Computed values

With DFT (r2SCAN), we obtain for Y2C (Cmcm) a unit cell volume of 283.1 Å³ and a number of formula units Z of 4.
With DFT (r2SCAN), we obtain for Ti4TaN3 (R-3m) a unit-cell volume (hexagonal axes) of 278.6 Å³, a number of atoms in the cell of 24 and a volume per atom of 11.61 Å³.
With Stillinger-Weber (force field), we obtain for HgZn3S4 (Pm) a cell volume V of 168.8 Å³, a number of formula units Z of 1 and a volume per atom of 21.09 Å³.
With DFT (r2SCAN), we obtain for YCuSe2 (Pnma) a unit cell volume (16 atoms) of 375.5 Å³ and a volume per atom of 23.47 Å³.
Calculations on GaAl3As3Bi (R3m) with DFT (r2SCAN) yield a volume of the unit cell (hexagonal axes) of 599.0 Å³ and a number of atoms in the cell of 24.
With r²SCAN+rVV10, we obtain for TiSnPtSe6 (P312) a unit cell volume (Z = 1) of 218.6 Å³.
With hybrid DFT (HSE06), we obtain for Ba2ZnF6 (Fm-3m) a cell volume (36 atoms) of 549.4 Å³.
Calculations on ZrGe2SiO8 (Pmmm) with DFT (PBE) yield a unit-cell volume of 123.7 Å³ and a number of atoms in the cell of 12.